{"compound": "C2NbTa", "space_group": "P4/mmm, No. 123", "method": "DFT-LDA", "energy of mixing ΔE_mix (reference states: TaC and NbC, both in space group Fm-3m) [meV/atom]": -3.006}